According to r²SCAN, Ru₂IrO₆ (P3̄m1) has a volume of the conventional unit cell (Z = 1) of 84.93 Å³. At the GGA-PBE level, SrCaZr2O6 (P4/mmm) shows a volume of the conventional unit cell of 142.6 Å³ and a number of formula units Z of 1. According to HSE, MgCdTe2 (Amm2) has a volume of the conventional unit cell (16 atoms) of 563.7 Å³ and a volume per atom of 35.23 Å³. At the PET-MAD-S 1.6 (machine-learned potential) level, Mg₂Pb₃S₄Se (Imm2) shows a volume of the conventional unit cell (Z = 2) of 479.3 Å³ and a volume per atom of 23.96 Å³. At the r²SCAN level, Hg₄Se₃S (P4̄m2) shows a volume of the conventional unit cell of 229.1 Å³ and a number of formula units Z of 1. At the r²SCAN level, Ba₄Sr (R3̄m) shows a volume of the conventional unit cell (hexagonal axes, 15 atoms) of 981.9 Å³ and a volume per atom of 65.46 Å³. At the HSE level, ilmenite-type CaPbO₃ (R3̄) shows a volume of the conventional unit cell (hexagonal axes) of 430.5 Å³ and a number of formula units Z of 6. At the GFN1-xTB (tight binding) level, SnSi₃ (R3̄m) shows a volume of the conventional unit cell (hexagonal axes) of 579.0 Å³, a number of formula units Z of 6 and a volume per atom of 24.12 Å³. At the GGA-PBEsol level, Sn₃PbSeS₃ (P4/mmm) shows a volume of the conventional unit cell (8 atoms) of 199.2 Å³. According to GGA-PBEsol, Y6Zn4AlGa (C2/m) has a volume of the conventional unit cell (24 atoms) of 529.1 Å³ and a volume per atom of 22.04 Å³. At the PBE+D3 level, half-Heusler GdPdBi shows a volume of the conventional unit cell of 298.1 Å³ and a number of formula units Z of 4. According to GGA-PBEsol, Li2O (Fm-3m) has a volume of the conventional unit cell of 96.13 Å³, a number of atoms in the cell of 12 and a volume per atom of 8.011 Å³.